{"compound": "Laves phase CsBi₂", "method": "revTPSS", "volume of the conventional unit cell [Å³]": 902.4, "number of atoms in the cell": 24}
{"compound": "zinc tin antimonide", "space_group": "I4̄2d", "method": "N12", "volume of the conventional unit cell (16 atoms) [Å³]": 501.1}
{"compound": "Cd1 N1 S3", "space_group": "R3̄", "method": "rVV10", "volume of the conventional unit cell (hexagonal axes, 30 atoms) [Å³]": 569.9}
{"compound": "Ba4SbTe2I", "space_group": "F222", "method": "PBEsol", "remark": "doubtful: it relaxed to a cell whose proportions differ from the given one's by over 8%", "volume of the conventional unit cell (32 atoms) [Å³]": 1350}
{"compound": "CuAu-I GaAlAs₂", "method": "r2SCAN", "volume of the conventional unit cell (4 atoms) [Å³]": 91.71}
{"compound": "Cu3 V1", "space_group": "Fm3̄m", "method": "rev-vdW-DF2", "volume of the conventional unit cell [Å³]": 193.9, "number of atoms in the cell": 16}
{"compound": "CrTiO4", "space_group": "Cmmm", "method": "r2SCAN", "volume of the conventional unit cell [Å³]": 119.8, "number of atoms in the cell": 12, "volume per atom [Å³]": 9.980}
{"compound": "Nd7 Pt3", "space_group": "P6₃mc", "method": "r2SCAN", "volume of the conventional unit cell [Å³]": 579.4, "number of formula units Z": 2}
{"compound": "Cu4 Pt1 Sc1", "space_group": "F4̄3m", "method": "LDA", "volume of the conventional unit cell [Å³]": 306.0, "number of atoms in the cell": 24, "volume per atom [Å³]": 12.75}
{"compound": "Be1 Br4 Cu2", "space_group": "I4̄2m", "method": "GFN1-xTB (tight binding)", "volume of the conventional unit cell (Z = 2) [Å³]": 355.2}
{"compound": "Ba2SrNb3O9", "space_group": "Cmmm", "method": "vdW-DF-C09", "volume of the conventional unit cell [Å³]": 404.2, "number of atoms in the cell": 30}
{"compound": "lithium metaborate", "space_group": "C2/m", "method": "r2SCAN", "volume of the conventional unit cell [Å³]": 77.52, "number of formula units Z": 2}
{"compound": "In1 Rh1 Zn1 Zr1", "space_group": "F4̄3m", "method": "PBEsol", "volume of the conventional unit cell [Å³]": 270.2, "number of atoms in the cell": 16, "volume per atom [Å³]": 16.89}
{"compound": "dimolybdenum nitride", "space_group": "P4₂/mnm", "method": "r2SCAN", "volume of the conventional unit cell (6 atoms) [Å³]": 74.16}
{"compound": "rutile-type ruthenia", "method": "MS-B86bl", "volume of the conventional unit cell [Å³]": 63.52, "number of atoms in the cell": 6}
{"compound": "H1 Li1 Rb2 Te1", "space_group": "P4/mmm", "method": "PBEsol", "volume of the conventional unit cell (5 atoms) [Å³]": 145.1}